When a dilute Ti_Ta center in cubic TaC is calculated with r²SCAN, the solution enthalpy at the solid solubility limit is -0.04 eV and the volume change of the host lattice is -1.3 Å³ per solute atom.